Within r²SCAN, a neutral Sn-site vacancy (V_Sn) in NiAs-type AuSn (Sn-rich conditions) is found to have an unrelaxed defect formation energy of 1.13 eV.

HfTiZn (P4/mmm, tetragonal) was studied in r²SCAN, where its electronic density of states N(E_F) with SO coupling equals 0.77 per eV per atom and its cohesive energy including spin-orbit coupling equals 4.22 eV atom⁻¹.

AgTe₂ (P3̄m1, trigonal) was studied in r²SCAN+D4, from the Fermi surface, where its ⟨ω_p⟩ equals 6.93 eV.

Within r²SCAN, B₅Ba₃O₁₄PZn (Pmn2₁, orthorhombic) (600 K) is found to have a median free path ℓ of the phonons that carry heat of 4.0 nm, a thermal-conductivity-weighted median phonon group velocity of 2.3 km s⁻¹ and a median relaxation time of heat-carrying phonons of 1.9 ps.

CaPt₂Zr₂ (I4/mmm, tetragonal) was studied in LDA, where its formation enthalpy equals -0.8 eV atom⁻¹.

O₇Se₃Si₂Sm₄ (I4₁/amd, tetragonal) was studied in r²SCAN, where its ab-plane effective electron mass equals 3.7 m_e and its electron m* (∥ c) equals 1.0 m_e.

CaNi2In (Pmma) was studied in r²SCAN, where its In quadrupolar coupling magnitude equals 139 MHz and its maximum indium nuclear quadrupole resonance (NQR) frequency equals 21.6 MHz.

Within r²SCAN, F₂OTl₄ (I4̄2m, tetragonal) is found to have a r2SCAN gap without SOC of 1.26 eV.